Computed values

| Formula | Space group | Case | Method | Result |
|---|---|---|---|---|
| Ba2MnS3 | Pnma | T = 300 K | r²SCAN+rVV10 | single-grain lattice thermal conductivity κl (a axis, 100 nm grain) 1.5 W/(m K); b-axis κph within one 100 nm crystallite 2.4 W/(m K); intragranular κ_lat along the c axis (grain size 100 nm) 1.1 W/(m K) |
| Ba2In3Sn | Pmm2 | - | r²SCAN | nearest-neighbour In–In distance 2.78 Å; In–Sn nearest-neighbor distance 2.84 Å; Ba–In nearest-neighbor distance 3.81 Å; Ba–Sn nearest-neighbor distance 3.82 Å |
| Hf5C4O | Immm | - | r²SCAN+D3(BJ)-ATM | calculated band-gap energy 0.00 eV |
| CaGeO3 | R-3 | - | r²SCAN | mean Ca Bader volume 11.5 Å³; mean Ge Bader volume 6.4 Å³; mean O Bader volume 13.3 Å³ |